r2SCAN+U run on monoclinic Na2CuMnO4 (space group P2/m, monoclinic) finished: magnetic moment = 0.00 μB/formula unit
r2SCAN+rVV10 run on Zn2GaSbN4 (space group Pna21) finished: magnetic moment = 0.00 μB/formula unit
r2SCAN run on TiSn9O20 (space group C2/m) finished: magnetic moment = 0.00 μB/formula unit
r2SCAN run on monoclinic InNbWN4 (space group Cc, monoclinic) finished: magnetic moment = 0.00 μB/formula unit
r2SCAN run on Sr2TaP2 (space group Pnma) finished: magnetic moment = 0.00 μB/formula unit
PW91 run on orthorhombic FeGe2 (space group Fmmm, orthorhombic) finished: magnetic moment = 0.00 μB/formula unit
r2SCAN+D4 run on hexagonal LiH (space group P63/mmc, hexagonal) finished: magnetic moment = 0.00 μB/formula unit
PBEsol+U run on GdCo2Ge2 (space group I4/mmm) finished: magnetic moment = 0.00 μB/formula unit
r2SCAN run on orthorhombic CaScVO4 (space group Pnma, orthorhombic) finished: magnetic moment = 0.00 μB/formula unit
r2SCAN run on monoclinic Na2PtO3 (space group C2/m, monoclinic) finished: magnetic moment = 0.00 μB/formula unit
r2SCAN run on cubic Co25Ni4 (space group I-43m, cubic) finished: magnetic moment = 48.05 μB/formula unit
HSE06 run on tetragonal CaRuO4 (space group I41/a, tetragonal) (remark: not the ground state) finished: magnetic moment = 2.00 μB/formula unit
r2SCAN run on tetragonal ScWN (space group P4/nmm, tetragonal) finished: magnetic moment = 0.00 μB/formula unit
HSE06 run on B2 TiCo (space group Pm-3m, cubic) finished: magnetic moment = 0.92 μB/formula unit
r2SCAN run on rhombohedral Re2B3 (space group R3m, rhombohedral) finished: magnetic moment = 0.00 μB/formula unit
r2SCAN run on monoclinic Cs2V2Al2O7 (space group Cm, monoclinic) finished: magnetic moment = 0.00 μB/formula unit